{"compound": "CaY", "space_group": "R-3m", "method": "r²SCAN", "formation energy from the elements [eV atom⁻¹]": 0.04}
{"compound": "H8N8NaO12Rh", "space_group": "Fm-3", "method": "r²SCAN", "sodium electric field gradient (Vzz) [×10²¹ V/m²]": 0.00, "rhodium electric field gradient (Vzz) [×10²¹ V/m²]": 0.00, "hydrogen electric field gradient (Vzz) [×10²¹ V/m²]": 3.28, "asymmetry parameter of the electric field gradient at H": 0.00, "H NQCC (absolute value) [MHz]": 0.226, "highest pure quadrupole resonance frequency of hydrogen [MHz]": 0.170}
{"compound": "Al2GaTi", "space_group": "P4/mmm", "method": "r²SCAN", "plasma energy ħω_p [eV]": 6.02, "root-mean-square Fermi velocity [×10⁵ m/s]": 6.20, "electrical resistivity times electron MFP [×10⁻¹⁶ Ω m²]": 9.39, "lowest free-carrier plasma energy [eV]": 6.01, "largest principal plasma frequency [eV]": 6.06, "product of bulk resistivity and mean free path (ρ0λ) along the optimal axis [×10⁻¹⁶ Ω m²]": 9.19}
{"compound": "1L-WSe2/1L-BiOI", "method": "r²SCAN+rVV10 with HSE06 band edges", "remark": "this method failed a lab check: barrier for holes", "valence band offset (BiOI relative to WSe2) [eV]": -1.562}